Computed values

r2SCAN gives AgInGa intermetallic (F-43m) a shear modulus G of 12.8 GPa, an elastic modulus of 35.8 GPa, a Poisson's ratio of 0.40, a density of 7.40 g/cc, a bulk modulus of elasticity of 61.5 GPa and a universal anisotropy index A^U of 0.71.
BLYP gives Mg2AuAg (P4/mmm) a DOS near EF (about ±0.4 eV) of 0.280 states/eV per atom.
r²SCAN+rVV10 gives La8P3NTe4 (R-3m) an imaginary part of the dielectric constant due to interband transitions at 3 eV of 5.5 and an imaginary part of the dielectric constant due to interband transitions at 5 eV of 9.0.
HSE06 predicts that ordered BaTe0.5S0.5 (P63/mmc) has a calculated band gap of 2.3 eV.